First-principles data

Task: estimate the r2SCAN with HSE06 band edges result for As on Si's site in SrSi7P10 (P1) (site 1a at 0.42 0.3 0.74, in the growth that favours it most).
Answer: ΔH$_{f}$ (E$_{F}$ = E$_{VBM}$ + E$_{g}$/2) 0.91 eV

Task: estimate the r2SCAN with HSE06 band edges result for Cd on K's site in KH (Fm-3m) (in equilibrium with the phases into which the crystal would decompose) (remark: further charges may be stable).
Answer: ΔH$_{f}$ (E$_{F}$ = E$_{VBM}$ + E$_{g}$/2) 1.39 eV